Computed values

Compound & Space group & Theory & Remark & Result \\
\hline
CrFeBr6 & R3 & LDA & not the ground state & total spin moment 7.94 μB per formula unit \\
K2FeO3 & Cmcm & r2SCAN+U & the magnetic order is undecided & magnetic moment per formula unit 0.00 μB \\